When intermetallic Sc5Zr2 (No. 15) is calculated with r2SCAN, the Sc 3d partial density of states at the Fermi level per eV per Sc atom is 0.77 and the Zr 4d partial density of states at the Fermi level per eV per Zr atom is 0.92.

When VMoS2Te2 (R3m) (on the lattice of WMoS2Te2) is calculated with rev-vdW-DF2, the calculated energy band gap is 0.00 eV.